Calculated properties

crystal  symmetry  method  cell volume V [Å³]  number of atoms in the cell  volume per atom [Å³]
MgZnSiO4  Imma  SevenNet-l3i5 (machine-learned potential)  277.0  28  9.892